Simulation summary

SrTb2Fe2O7 in P42/mnm | r2SCAN | Néel temperature excluding 4f moments 564 K | mean-field transition temperature T_MF without 4f moments 1060 K | paramagnetic Curie temperature θ_p with 4f moments omitted -1020 K | width of the magnon spectrum 119 meV | fastest spin-wave speed 44 km/s | smallest spin wave velocity 0.95 km/s
Ba2SmMoO6 in P-1, no. 2 | r²SCAN+U | Néel temperature excluding 4f moments 31 K | mean-field transition temperature T_MF without 4f moments 55 K | paramagnetic Curie temperature θ_p with 4f moments omitted -52 K | width of the magnon spectrum 30 meV | fastest spin-wave speed 19 km/s
perovskite PrRuO3 | r2SCAN | Néel temperature excluding 4f moments 72 K | mean-field transition temperature T_MF without 4f moments 139 K | paramagnetic Curie temperature θ_p with 4f moments omitted 22 K | width of the magnon spectrum 114 meV | fastest spin-wave speed 18 km/s | smallest spin wave velocity 9.0 km/s